{"formula": "hexagonal CuPbY", "sg": "P63mc", "xc": "r2SCAN meta-GGA", "formation energy from the elements [eV per atom]": -0.51}
{"formula": "monoclinic LiNa2S6Y3", "sg": "C2/m", "xc": "rev-vdW-DF2", "remark": "doubtful: it includes the strain energy of another functional's geometry", "formation energy from the elements [eV per atom]": -2.04}
{"formula": "cubic AlLi2Rh", "sg": "F-43m", "xc": "r2SCAN meta-GGA", "formation energy from the elements [eV per atom]": -0.48}
{"formula": "tetragonal H6RbY2", "sg": "I4/mmm", "xc": "GGA-PBE", "formation energy from the elements [eV per atom]": -0.44}
{"formula": "wurtzite ZnSe", "sg": "P63mc", "xc": "SevenNet-0 (machine-learned potential)", "formation energy from the elements [eV per atom]": -0.72, "expt.": "ZnSe (F-43m): formation enthalpy -163 kJ/mol (298 K)"}
{"formula": "RuTi2C2N", "sg": "P-3m1", "xc": "GGA-PBEsol", "formation energy from the elements [eV per atom]": -0.69}
{"formula": "monoclinic Cs2GeSe2Te", "sg": "C2/m", "xc": "r2SCAN meta-GGA", "formation energy from the elements [eV per atom]": -0.98}
{"formula": "Na2SrTiO4", "sg": "I-4", "xc": "r²SCANh", "formation energy from the elements [eV per atom]": -2.68}
{"formula": "NbBe3", "sg": "R-3m", "xc": "r2SCAN meta-GGA", "formation energy from the elements [eV per atom]": -0.26}
{"formula": "Ag2AlInTe4", "sg": "I-4", "xc": "GGA-PBEsol", "formation energy from the elements [eV per atom]": -0.26}
{"formula": "rhombohedral Be2P2Sc2Y", "sg": "R-3m", "xc": "r2SCAN meta-GGA", "formation energy from the elements [eV per atom]": -1.06}
{"formula": "Ac2ZnO4", "sg": "I4/mmm", "xc": "HSE06 hybrid DFT", "formation energy from the elements [eV per atom]": -2.83}
{"formula": "cubic CaI6MgRb2", "sg": "Fm-3m", "xc": "r²SCAN+rVV10", "formation energy from the elements [eV per atom]": -1.56}
{"formula": "rhombohedral CdGe2MgO6", "sg": "R3", "xc": "SevenNet-l3i5+D3(BJ) (machine-learned potential)", "formation energy from the elements [eV per atom]": -1.85}
{"formula": "HgAuSF", "sg": "P21/c", "xc": "r²SCAN+D4", "formation energy from the elements [eV per atom]": -0.69}
{"formula": "HfGe2", "sg": "Cmcm", "xc": "r2SCAN meta-GGA", "formation energy from the elements [eV per atom]": -0.48}
{"formula": "tetragonal AlIn2P3", "sg": "I-4m2", "xc": "PET-OMAD-S (machine-learned potential)", "formation energy from the elements [eV per atom]": -0.31}
{"formula": "Mg2PdAg", "sg": "Fm-3m", "xc": "GGA-PBEsol", "formation energy from the elements [eV per atom]": -0.47}
{"formula": "cubic MoSiW", "sg": "F-43m", "xc": "PET-OMat-S (machine-learned potential)", "formation energy from the elements [eV per atom]": 0.54}
{"formula": "delta-rubidium lead triiodide", "xc": "r²SCAN+rVV10", "formation energy from the elements [eV per atom]": -1.15}
{"formula": "trigonal AsAuLi2", "sg": "P3121", "xc": "r2SCAN meta-GGA", "formation energy from the elements [eV per atom]": -0.63}
{"formula": "triclinic BiBrCl5Li3", "sg": "P1", "xc": "r2SCAN meta-GGA", "formation energy from the elements [eV per atom]": -1.64}
{"formula": "monoclinic Nb2O11P2Sr", "sg": "C2", "case": "spin polarization neglected", "xc": "r2SCAN meta-GGA", "formation energy from the elements [eV per atom]": -2.84}
{"formula": "orthorhombic lithium magnesium nitride", "xc": "r²SCAN+rVV10", "formation energy from the elements [eV per atom]": -0.81}